CaLaRh2Al (Imm2); r2SCAN meta-GGA; shear modulus 30.0 GPa; tensile modulus 80.3 GPa; transverse contraction ratio 0.34; density 6.38 g/cc; hydrostatic bulk modulus 81.8 GPa; universal anisotropy 0.50
Zr₂PdPt₉ (P4/mmm); r2SCAN meta-GGA; unscreened Drude plasma frequency ħω_p 4.11 eV; smallest principal Drude plasma energy ħω_p 3.00 eV; −Re(ε)/Im(ε) at a wavelength of 633 nm 0.11; fraction of incident sunlight absorbed by an opaque specimen 38 %; T_vis of a 10 nm film 14 %; hyperbolic spectral bandwidth Δ(ħω) 0.00 eV
Sc₅Pd₄In (P4/mmm); r2SCAN meta-GGA; imaginary part of the interband dielectric function at 3 eV 6.5; imaginary part of the interband dielectric function at 5 eV 14
La₂PuO₆ (Immm); r2SCAN shifted to the HSE06 gap; refractive index extrapolated to infinite wavelength 2.41; electronic contribution to the dielectric constant 5.82; index of refraction at 589 nm 2.71; zero-frequency electronic birefringence Δn(0) 0.106; optical anisotropy Δn (589 nm) 0.141; photon energy at which the direct absorption coefficient reaches 1 μm⁻¹ 1.96 eV
amorphous Sb47Ge15Te38; r2SCAN+rVV10 (remark: a learned potential made the glass; its conductivities tend to be high); k_min(300 K) in the Cahill-Pohl model 0.28 W/m-K; Cahill-Pohl minimum thermal conductivity at high temperature 0.28 W/m-K; longitudinal speed of sound 2.47 km s⁻¹; transverse speed of sound 1.37 km s⁻¹
ThOs₄As₁₂ (Im3̄); r2SCAN meta-GGA; per-atom electron population of the occupied Th(6d) states 2.5; per-atom electron population of the occupied Th(5f) states 0.7; thorium 5f band centre (filled states only, valence band top at zero) -1.92 eV; per-atom electron population of the occupied Os(5d) states 7.1; osmium 5d band centre (filled states only, valence band top at zero) -2.77 eV; per-atom electron population of the occupied As(4s) states 1.6
WN (101̄0) on a PbS (100) substrate; r2SCAN+rVV10 (remark: this method failed a lab check: work of separation); interface separation energy 0.85 J m-2
V₅PdPt₄ (P4/mmm); r2SCAN meta-GGA; N(EF) with SOC 0.74 per eV per atom
ScCo₃B (Pm3̄m); HSE06 hybrid DFT (remark: doubtful); average volume per atom 12.7 Å^3/atom
AlB₂ (aluminum diboride) (P6/mmm), under uniaxial strain of -1.2% in the [112̄0] direction; DFT-LDA; DOS within ~0.2 eV of EF 0.122 states/eV per atom; strain-induced change in total energy 2.280 meV/atom; uniaxial stress σ (positive in tension) -7.392 GPa
CuAu7Ga2Sb2 (I4/mmm); r2SCAN meta-GGA; CIELAB lightness L* 90; CIE 1976 a* coordinate -1; color parameter b* 7; CIELAB chroma 7
Ni4IrZn3 (Pmma); r2SCAN meta-GGA; N(EF) with SOC 0.75 per eV per atom; cohesion energy calculated with SO coupling 3.79 eV/atom